Q: What does PBEsol give for NiAgAl2 in Fm-3m?
A: The D(E) averaged from about 0.2 eV below to about 0.2 eV above E_F is 0.235 states/eV per atom, the mean Fermi velocity ⟨v_F⟩ is 10.54 10⁵ m/s, the Hill-averaged shear modulus G_H is 42.47 GPa, the Young's modulus E in the Hill approximation is 115.8 GPa, the elastic stiffness coefficient c11 is 164.7 GPa and the elastic stiffness coefficient c12 is 130.5 GPa.